formula; symmetry; method; result
Bi2CdTe3; P-3m1; r2SCAN meta-GGA; magnetic moment per formula unit 0.00 μB
pyrochlore In2Ir2O7; -; r2SCAN+rVV10; magnetic moment 2.00 μB per formula unit